formula & space group & case & theory & remark & result \\
\hline
trigonal hafnium disulfide (0001) covered by cubic ruthenium aluminide (111) & - & - & r2SCAN+rVV10 & this method failed a lab check: work of separation & work of separation 1.80 J/m² \\
La2(HPO3)3 & Pnma & - & DFT-r2SCAN & - & net spin moment 0.0 Bohr magnetons per atom \\
Pt2SnSe6 & C2/m & at 600 K & r2SCAN+rVV10 & - & ω at 50% κ_ph accumulation (100 nm grains) 66 cm-1; ω at 90% κ_ph accumulation (100 nm grains) 117 cm-1 \\
BaSnPoO6 & P312 & - & r2SCAN shifted to the HSE06 gap & - & static refractive index n(0) 1.90; optical dielectric constant 3.63; refractive index n (λ = 589 nm) 1.96; long-wavelength refractive-index anisotropy 0.052; birefringence at a wavelength of 589 nm 0.061; V-number 19 \\
CaLaPt5Ge2 & P4/mmm & - & DFT-r2SCAN & - & absorption cross section per unit volume of a small sphere in water from 400 to 700 nm 16 μm²/μm³; absorption cross section per unit volume of a small sphere in water from 700 to 1350 nm 3.7 μm²/μm³ \\
PdSeF6 & R-3 & - & DFT-r2SCAN & - & electron effective mass m* 7.40 m0 \\
ScAl2N3 & P-6m2 & Co_Al (site 1 of 3), 1/12 substitution & DFT-HSE06 & - & a-axis lattice constant 3.471 Å; c 12.64 Å; average bond length at the dopant site (5 nearest neighbors) 2.001 Å; relative variation of the volume per atom 0.038 % \\
manganese tantalate & Pbcn & evaluated at temperature T = 600 K & r2SCAN+U & - & a-axis lattice thermal conductivity of a single 100 nm grain 2.0 W m-1 K-1; lattice contribution to the thermal conductivity along b within one grain of size 100 nm 2.2 W m-1 K-1; κ_L ∥ c (within one 100 nm grain) 3.3 W m-1 K-1 \\
Mg3Sb2S & P-6m2 & - & rev-vdW-DF2 & - & cell volume per atom 29 A^3/atom \\
Ba3OS2 & P-3m1 & (10-11) surface, ending in half a plane of O over Ba, from the bulk band edges & DFT-HSE06 & - & surface ionisation energy 4.7 eV \\
Mg4ZrN4 & P-1 & Vac_Zr & r2SCAN with HSE06 band edges & further charges may be stable & ZPL position for hole capture by a center of charge +1 1.34 eV; relaxation energy for hole capture in charge state +1 0.49 eV; emission peak energy for radiative hole capture in charge state +1 0.85 eV; full width at half maximum of the emission band at 300 K for hole capture at charge +1 0.45 eV \\
KNaYScS4 & P2/m & - & DFT-r2SCAN & doubtful & electron effective mass m* 0.72 m0 \\